First-principles data

| compound | symmetry | case | functional | remark | result |
|---|---|---|---|---|---|
| trigonal CuMo2Ti3 | P-3m1, No. 164 | - | DFT (PBEsol) | - | mean atomic volume 15 Å^3/atom |
| Na6FeS4 | P63mc | - | DFT (r2SCAN) | - | number of 3d electrons per iron atom in filled states 6.4; barycentre of the filled part of the Fe 3d band referenced to the valence band edge Ev -3.30 eV; number of 3p electrons per sulfur atom in filled states 5.3; barycentre of the filled part of the S 3p band referenced to the valence band edge Ev -3.19 eV |
| triclinic lithium ditungstate (Li2W2O7) | P-1, No. 2 | S on the O site (SO), Wyck. 2i, x/a = 0.08, y/b = 0.71, z/c = 0.87 | hybrid DFT (HSE06) | further charges may be stable | (+4/+2) transition level above the valence band 1.92 eV; (+4/+2) transition level below the conduction band 3.19 eV; (+2/0) transition level above the valence band 1.93 eV; (+2/0) transition level below the conduction band 3.18 eV |
| Heusler Co2MnSb | Fm-3m | (331) surface | DFT (r2SCAN) | - | work function φ 4.2 eV |
| cubic OsCeNaH6 | F-43m, No. 216 | - | DFT (r2SCAN) | - | shortest Os–H bond length 1.71 Å; shortest Ce–H bond length 2.57 Å; shortest Na–H bond length 2.57 Å |
| rhombohedral Ga7Rb | R-3m, No. 166 | - | DFT (r2SCAN) | - | Drude plasma energy ħΩ_p 2.50 eV; Fermi-surface rms average of vF 5.06 ×10⁵ m/s; product of electrical resistivity ρ and carrier mean free path λ 50.2 ×10⁻¹⁶ Ω m²; minimum plasma frequency 0.82 eV; plasma frequency along the direction where it is highest 3.01 eV; product of bulk resistivity and mean free path (ρ0λ) along the optimal axis 35.9 ×10⁻¹⁶ Ω m² |
| SrFe2O4 | P21/m | - | r2SCAN+U | - | Sr phonon band center 148 cm⁻¹; Fe phonon band center 248 cm⁻¹; O phonon band center 407 cm⁻¹ |
| orthorhombic PtNiV | Pmmm, No. 47 | - | DFT (r2SCAN) | - | volume magnetization μ0M 0.067 T; electron spin polarisation at εF -6 % |
| Sc5TiAl4 | P4/mmm | - | DFT (r2SCAN) | - | number of 3d electrons per scandium atom in filled states 2.0; mean energy of the filled scandium 3d states measured from the Fermi level -1.59 eV; number of 3d electrons per titanium atom in filled states 2.9; mean energy of the filled titanium 3d states measured from the Fermi level -0.87 eV; number of 3p electrons per aluminum atom in filled states 2.4; mean energy of the filled aluminum 3p states measured from the Fermi level -2.54 eV |
| orthorhombic CdMgTe2(010) surface | Pmc21, No. 26 | top layer MgTe, then CdTe | r2SCAN+rVV10 | - | outward relaxation of surface Mg atoms relative to the slab center -0.66 Å; outward relaxation of surface Te atoms relative to the slab center 0.24 Å |
| K5Hf2F13 | C2/m | - | DFT (r2SCAN) | - | 1D u_rms(K) at 298 K 0.130 Å; 1D u_rms(Hf) at 298 K 0.096 Å; 1D u_rms(F) at 298 K 0.140 Å |
| monoclinic RuK2Cs2O4 | C2/m, No. 12 | - | DFT (r2SCAN) | - | root mean square displacement (RMSD) of Cs along the crystallographic a axis at 298 K 0.125 Å; rms displacement of Cs along the b axis at 298 K 0.129 Å; rms vibrational amplitude of cesium in the c direction at 298 K 0.135 Å; root mean square displacement (RMSD) of K along the crystallographic a axis at 298 K 0.163 Å; rms displacement of K along the b axis at 298 K 0.131 Å; rms vibrational amplitude of potassium in the c direction at 298 K 0.140 Å |
| orthorhombic ZnAuNi2 | Cmmm, No. 65 | - | LAK | - | computed VBM–CBM gap 0.0 eV |
| orthorhombic SnAl3Sc4 | Pmm2, No. 25 | - | DFT (r2SCAN) | - | density of states at the Fermi energy 0.82 per eV per atom |
| Ca2AgSi3 | Fddd | - | DFT (r2SCAN) | - | density of states at the Fermi energy 0.17 per eV per atom |
| orthorhombic Zn4Hf | Imma, No. 74 | - | DFT (r2SCAN) | - | imaginary dielectric function ε2 (interband only) at 3 eV 12; imaginary dielectric function ε2 (interband only) at 5 eV 11 |